First-principles data

Crystal & Symmetry & Case & Functional & Shear modulus [GPa] & Young's modulus [GPa] \\
\hline
Be1 P2 Si2 & I41/amd & - & DFT-r2SCAN & 72.1 & 174 \\
Cs1 N1 O2 & P3121 & - & r2SCAN+rVV10 & 3 & 9 \\
cubic CsMnF3 & - & - & DFT-r2SCAN & 33 & 86 \\
RhZn3 & I4/mmm & no spin & DFT-r2SCAN & 49 & 132 \\
TiNiB2 & Pnma & - & DFT-PBE & 160 & 391 \\
NiAs-type ZrTe & P63/mmc & - & DFT-r2SCAN & 57 & 143 \\
Al1 O6 Ti2 Tl1 & Cm & - & r2SCAN+rVV10 & 36 & 93.6 \\
La2Au7Sb3 & C2/m & no spin & DFT-r2SCAN & 22 & 61 \\
V3Re3RuSi & R-3m & no spin & DFT-r2SCAN & 144 & 371 \\
B1 Li1 Se2 & I-42d & - & DFT-r2SCAN & 32 & 81 \\
andreyivanovite (CrFeP) & Pnma & spin-paired calculation & DFT-r2SCAN & 136 & 351 \\
Be2 F6 Na1 Rb1 & P21 & - & DFT-r2SCAN & 12.8 & 32 \\
Na2 O6 Ta1 W1 & I4/mmm & - & DFT-r2SCAN & 116 & 296 \\
Fe3 Si3 Ti1 Zr2 & Ima2 & spin-paired calculation & DFT-r2SCAN & 112 & 281 \\
Cs2GeTe3 & C2/m & - & r2SCAN+rVV10 & 4.2 & 11.1 \\
B6 Re1 Ti2 & P-6m2 & - & DFT-PBE & 233.5 & 537 \\